* Ru1 Ta2 W5 [No. 69], wavelength: 633, thickness: 10: PBE chroma √(a*² + b*²) 3, flat-surface solar absorptance 35 %, light transmittance τv of a layer of thickness 10 nm under daylight illumination 15 %, width of the hyperbolic energy window 0.00 eV, polarised reflectance contrast ΔR at 633 nm 3 points, mean absorption cross section per unit volume of a small sphere in water at wavelengths from 400 to 700 nm 10.5 μm² per μm³
* Be1 Ir1 Zr1 [No. 62], wavelength: 450, thickness: 10: PBEsol chroma √(a*² + b*²) 2, flat-surface solar absorptance 41 %, light transmittance τv of a layer of thickness 10 nm under daylight illumination 21 %, width of the hyperbolic energy window 0.00 eV, polarised reflectance contrast ΔR at 450 nm 1 points